First-principles data

Crystal & Space group & Method & Result \\
\hline
Cu7Al2O10 & C2/m & PBEsol & unit cell volume (76 atoms) 780.5 Å³ \\
monoclinic Ba(N₃)Cl & No. 11 & r2SCAN & unit cell volume 194.4 Å³; number of atoms in the cell 10 \\
hexagonal SrPt₂Zn₃ & No. 191 & PBEsol & unit cell volume 107.6 Å³; number of atoms in the cell 6 \\
orthorhombic Al₅AsSe₄ & No. 71 & r2SCAN & unit cell volume 392.1 Å³; number of formula units Z 2 \\
La18Ni12O41 & Cm & r²SCAN+U & unit cell volume 1836 Å³; number of formula units Z 2 \\
tetragonal TaW₄GeSi₉ & No. 107 & PBE & unit cell volume (Z = 2) 421.6 Å³ \\
monoclinic MgAl₂Se₃S & No. 8 & LDA & unit cell volume 326.0 Å³; number of formula units Z 2; volume per atom 23.29 Å³ \\
monoclinic K₄Na₂Al₂As₃P & No. 8 & PBE & unit cell volume 658.3 Å³; number of formula units Z 2; volume per atom 27.43 Å³ \\